formula & space group & functional & result \\
\hline
Ni6Zn2N & Fm-3m & PET-OMat-S (machine-learned potential) & volume of the conventional unit cell (Z = 4) 389.0 Å³ \\
HfZr6Sn3B8 & P-6m2 & PBEsol & volume of the conventional unit cell 250.2 Å³; number of formula units Z 1 \\
SnCuO2 & P4mm & LDA & volume of the conventional unit cell (4 atoms) 58.02 Å³ \\
CoPdNi4Si12 & Cmmm & r²SCAN & volume of the conventional unit cell 479.9 Å³; number of formula units Z 2; volume per atom 13.33 Å³ \\
Ti4Mo & I4/m & PBEsol & volume of the conventional unit cell 161.6 Å³; number of atoms in the cell 10; volume per atom 16.16 Å³ \\
FeBr4 & Cmmm & LDA & volume of the conventional unit cell (10 atoms) 222.4 Å³; volume per atom 22.24 Å³ \\
HfFe4Au & F-43m & MACE-MPA-0 (machine-learned potential) & volume of the conventional unit cell 333.7 Å³; number of formula units Z 4 \\
C16H14IN3O2 & P1 & r2SCAN+D3(BJ) & volume of the conventional unit cell (36 atoms) 372.9 Å³; volume per atom 10.36 Å³ \\
Ir4Bi4Se3S & R3 & PBEsol & volume of the conventional unit cell (hexagonal axes) 735.2 Å³; number of formula units Z 3; volume per atom 20.42 Å³ \\
YTiNbO6 & P212121 & r²SCAN & volume of the conventional unit cell (36 atoms) 421.9 Å³; volume per atom 11.72 Å³ \\
Hf5ZrGa3N3 & Cm & r²SCAN & volume of the conventional unit cell (24 atoms) 373.1 Å³ \\
TlCu3Se2 & P-3m1 & r²SCAN & volume of the conventional unit cell (6 atoms) 151.1 Å³; volume per atom 25.18 Å³ \\
Al3O4F & Cmcm & r²SCAN & volume of the conventional unit cell (32 atoms) 323.8 Å³ \\
LuTaN2O & Pmc21 & PBEsol & volume of the conventional unit cell 122.3 Å³; number of atoms in the cell 10 \\
LiCuGa2Se4 & I-4 & vdW-DF & volume of the conventional unit cell 399.4 Å³; number of atoms in the cell 16 \\
Si7GeSn6 & Imm2 & r²SCAN & volume of the conventional unit cell 733.5 Å³; number of atoms in the cell 28; volume per atom 26.20 Å³ \\
CdGaPSe & R3m & rMS-RPBEl & volume of the conventional unit cell (hexagonal axes) 295.2 Å³; number of formula units Z 3; volume per atom 24.60 Å³ \\
LiCd2GaSe4 & I-42m & PBEsol & volume of the conventional unit cell (Z = 2) 409.0 Å³; volume per atom 25.56 Å³ \\
Ta2O5 & Cmmm & RPBE & volume of the conventional unit cell 200.4 Å³; number of atoms in the cell 14 \\
AgNO3 & R-3c & PBEsol & volume of the conventional unit cell (hexagonal axes, Z = 6) 384.7 Å³; volume per atom 12.82 Å³ \\
HgPb2 & I4/mmm & r²SCAN & volume of the conventional unit cell (Z = 2) 173.2 Å³; volume per atom 28.87 Å³ \\
Ni3AuIn2 & I4mm & MACE-MPA-0 (machine-learned potential) & volume of the conventional unit cell 197.2 Å³; number of formula units Z 2 \\
Mg3AgGa2Al3 & P-62m & HSE06 & volume of the conventional unit cell (9 atoms) 167.1 Å³ \\
Nd2MgMo2O10 & P21/c & r2SCAN+rVV10 & volume of the conventional unit cell (Z = 2) 372.6 Å³ \\
NbAsS & Immm & TM & volume of the conventional unit cell (Z = 4) 206.7 Å³ \\
Fr2CuAgTiSe4 & C222 & r²SCAN & volume of the conventional unit cell 547.2 Å³; number of formula units Z 2 \\
Ga4SnSb2Se & I-42m & PBEsol & volume of the conventional unit cell 441.6 Å³; number of formula units Z 2 \\
Ba2Y2Ag2SeS5 & Cm & MACE-MPA-0 (machine-learned potential) & volume of the conventional unit cell 614.9 Å³; number of atoms in the cell 24 \\
ScIrO4 & P2/c & r²SCAN & volume of the conventional unit cell (12 atoms) 136.1 Å³; volume per atom 11.34 Å³ \\
Mg3Cr2O6 & C2/m & r2SCAN+U & volume of the conventional unit cell (Z = 2) 214.3 Å³ \\
cubic perovskite CsSnF3 & - & PET-OMat-S (machine-learned potential) & volume of the conventional unit cell (Z = 1) 110.8 Å³; volume per atom 22.15 Å³ \\
Cs2PtF6 & Fm-3m & HSE06 & volume of the conventional unit cell (Z = 4) 771.4 Å³ \\